DFT results

crystal	symmetry	theory	principal EFG component V_zz at the Nb site [×10²¹ V/m²]	EFG asymmetry parameter η at the Nb site	Nb NQCC (absolute value) [MHz]	highest pure quadrupole resonance frequency of niobium [MHz]
Y3NbN4	Cmmm, No. 65	r2SCAN	-3.69	0.83	28.6	4.48